{"compound": "C7 Ge1", "space_group": "P-43m", "method": "PET-OMat-S (machine-learned potential)", "unit-cell volume [Å³]": 57.73, "number of formula units Z": 1}